Compound, Symmetry, Theory, Remark, Result
YAcBr6, "P-6, No. 174", r2SCAN+rVV10, -, unit cell volume 246.0 Å³; number of atoms in the cell 8
Co2PtNiSi4, "Pm, No. 6", GFN1-xTB (tight binding), doubtful: it relaxed to a cell whose proportions differ from the given one's by over 8%, unit cell volume (8 atoms) 109.3 Å³